Calculated properties

1. Sn₄As₃ [R3̄m]: GGA-PBEsol unit-cell volume (hexagonal axes) 517.9 Å³, number of atoms in the cell 21
2. InS [R3m]: PET-OMat-S+D3(BJ) (machine-learned potential) unit-cell volume (hexagonal axes) 313.9 Å³, number of formula units Z 6, volume per atom 26.16 Å³
3. TaWC₂ [C2/m]: GGA-PBEsol unit-cell volume (24 atoms) 254.8 Å³
4. LuZr4 [I4/m]: r2SCAN+SOC unit-cell volume 241.1 Å³, number of formula units Z 2
5. ThGe [Fm-3m]: r²SCAN unit-cell volume 226.2 Å³, number of formula units Z 4
6. C15 HfNi₂ [Fd3̄m]: r2SCAN+rVV10 unit-cell volume 320.1 Å³, number of atoms in the cell 24
7. CaCdO₂ [I4₁/amd]: r²SCAN unit-cell volume (Z = 4) 213.6 Å³
8. ScNiZn₄ [P6̄m2]: r²SCAN unit-cell volume 88.70 Å³, number of atoms in the cell 6